Computed values

Compound; Symmetry; Case; Functional; Result
Bi4CoAl7O18; P2; (001) facet, Bi (out of BiAl) termination above 2 O, Al (out of BiAl), O, O and CoAlO, from the bulk band edges; r2SCAN+U; surface ionization energy 5.63 eV
RuPSe; P21/c; substitutional F impurity at the Se site; r2SCAN with HSE06 band edges; emission width at 300 K (electron capture at charge +1) 0.27 eV
Zn2SnGeP4; I-4; holes; r2SCAN+SOC; "Seebeck coefficient at 300 K (doping 1e+18 per cm³) 521 μV/K; Seebeck coefficient at 300 K (doping 1e+19 per cm³) 327 μV/K; Seebeck coefficient at 300 K (doping 1e+20 per cm³) 157 μV/K; Seebeck coefficient at 300 K (doping 1e+21 per cm³) 42 μV/K"
2H-MoSe2; -; substitutional La impurity at the Mo site, 25% La-doped; PBEsol+DMFT; "largest lasting moment of a d shell in the paramagnet 0.000 μB; largest instantaneous moment of a d shell 1.773 μB"
Cu7Au4Ge; P-1; -; r²SCAN; "field gradient Vzz (Ge) 15.3 ×10²¹ V/m²; field gradient's asymmetry (Ge) 0.19; quadrupole coupling size (Ge) 72.3 MHz; highest NQR line (Ge) 12.0 MHz"
Zr2AtBr5; Amm2; -; HSE06; "theoretical least direct gap 1.03 eV; theoretical band gap with spin-orbit coupling 0.79 eV; theoretical least direct gap with spin-orbit coupling 1.00 eV"
Sr2Pd2Ag; C2/c; -; PBEsol; shortest distance from Pd to another atom 2.721 Å
Fe5Si; P-3m1; +0.5% (0001) biaxial strain; v2-sregTM; "density of states within about 0.2 eV of the Fermi level 0.725 states/eV per atom; spin polarisation near the Fermi level -21.78 %; largest spin moment on one atom 2.335 μB"
Cs2Na2NpSe4; C2/m; -; r2SCAN+rVV10 shifted to the HSE06 gap; "theoretical onset above band gap 0.39 eV; onset of direct absorption at 10 per μm 2.88 eV; direct absorption at 589 nm 0.00 per μm; efficiency of an ideal solar cell 0.5 μm thick by direct absorption 11.2 %"
SrVZnF6; P312; -; r²SCAN; theoretical band gap 1.28 eV
Pb2ZrTiO6 (100) [perovskite (110)] covered by SrF2 (110); -; -; r2SCAN+rVV10; shortest distance across 2.17 Å
Cu3FeRh4O9; P-6m2; -; r2SCAN+U+rVV10; bulk modulus 199 GPa